First-principles data

Within SCAN+rVV10, InScKCsCl6 [#146] is found to have a volume of the unit cell (hexagonal axes) of 924.1 Å³, a number of atoms in the cell of 30 and a volume per atom of 30.80 Å³.
V5Sb4 [#87] was studied in DFT (r2SCAN), where its conventional cell volume equals 334.5 Å³, its number of formula units Z equals 2 and its volume per atom equals 18.58 Å³.
Within DFT (r2SCAN), Mo3TiC4 [#6] is found to have a volume of the unit cell of 82.56 Å³ and a number of atoms in the cell of 8.
SrOHCl [#186] was studied in DFT (r2SCAN), where its cell volume (Z = 2) equals 148.5 Å³.
Within PET-OMAD-S (machine-learned potential), Ge3SiO8 [Immm] is found to have a unit cell volume of 216.4 Å³ and a number of formula units Z of 2.
Within SevenNet-l3i5 (machine-learned potential), Sn3RhCa4 [#25] is found to have a cell volume V of 231.9 Å³ and a number of atoms in the cell of 8.
Within rev-vdW-DF2, HgTlCl3 [#62] is found to have a unit cell volume (Z = 4) of 555.0 Å³ and a volume per atom of 27.75 Å³.
Within DFT (PBE), Ag2S [#225] is found to have a volume of the unit cell (12 atoms) of 243.0 Å³.
Within DFT (PBE), NbGaRb8O8 [#12] is found to have a unit cell volume (36 atoms) of 853.8 Å³.
Within DFT (r2SCAN), Ni2Sr [#227] is found to have a cell volume of 397.7 Å³, a number of atoms in the cell of 24 and a volume per atom of 16.57 Å³.
TlNdS2 [#166] was studied in DFT (PBEsol), where its conventional cell volume (hexagonal axes, 12 atoms) equals 318.7 Å³.
WTa [#8] was studied in DFT (r2SCAN), where its cell volume equals 202.1 Å³ and its number of formula units Z equals 6.